r2SCAN meta-GGA run on K3TlTi2Nb2Te8 (0001) surface in P-3m1, #164 finished: vacuum work function = 3.01 eV
r2SCAN meta-GGA run on Mo3Ru5 (11-20) surface in P-6m2, #187, film thickness 6.8 Å finished: vacuum work function = 4.21 eV
DFT (PBEsol) run on ScCu4P2, (11-20) surface slab, approximately 8 Å thick, indexed in the unit cell of the ordered structure finished: vacuum work function = 4.32 eV
r2SCAN meta-GGA run on ordered Sr1.5Ca1.5Au2 (001) surface in Amm2, #38, top layer Au, then Sr finished: vacuum work function = 3.01 eV
r2SCAN meta-GGA run on ordered Ta0.5Nb2.5W (100) surface in I4/mmm, #139, film thickness 4.6 Å finished: vacuum work function = 4.53 eV
r2SCAN meta-GGA run on Zr2TaW2C3 in I4/mmm, (112) surface finished: vacuum work function = 3.52 eV
r2SCAN meta-GGA run on Nb3VSe6 in P6322, (10-11) surface, ending in Se over Nb, Se, Se, Nb, Se and V finished: vacuum work function = 4.57 eV
HSE06 hybrid DFT run on Hf2Pt3Pd, (110) surface slab, ≈7 Å thick, Pd → Ni substitution at the outermost Pd sites finished: vacuum work function = 4.36 eV
HSE06 hybrid DFT run on Zr8N3O2 (110) surface in C2/m, #12, film thickness 11.0 Å finished: vacuum work function = 2.97 eV
r2SCAN meta-GGA run on Sr2PdAl2 (310) surface in C2/c, #15 finished: vacuum work function = 3.12 eV
r2SCAN meta-GGA run on La2CoPtGe4 (110) surface in Amm2, #38, film thickness 7.6 Å (remark: doubtful) finished: vacuum work function = 3.71 eV
HSE06 hybrid DFT run on Pt3In2Sb (010) surface in Cmcm, #63, film thickness 10.6 Å finished: vacuum work function = 4.34 eV
r2SCAN meta-GGA run on ZrV2 in P63/mmc, (10-10) surface, 13.4 Å film finished: vacuum work function = 3.59 eV
r2SCAN meta-GGA run on Ti2Rh6B in Fm-3m, (110) surface, ending in 2 Rh over Ti2Rh2B finished: vacuum work function = 4.15 eV
r2SCAN meta-GGA run on Mn2RuSi (111) surface in F-43m, #216, top layer half a plane of Mn, then Mn and Ru finished: vacuum work function = 3.90 eV
r2SCAN meta-GGA run on YMgSn (112) surface in I4/mmm, #139 finished: vacuum work function = 4.02 eV